Computed values

compound	space group	system	functional	Sommerfeld coefficient γ [mJ/(mol K²)]
Sr4Hf3RuO12	P4/mmm	-	PBEsol+DMFT	38.70
TiNb3W3Al	R3	uniaxial strain ∥ [11-20]: +1.5%, transverse dimensions constant	PBEsol+DMFT	9.176
Ti2V2C3N(11-20) surface	R-3m	film thickness 4.4 Å	PBEsol+DMFT	14.568
V2Ni3PtSi6	Fmm2	-	PBEsol+DMFT	26.83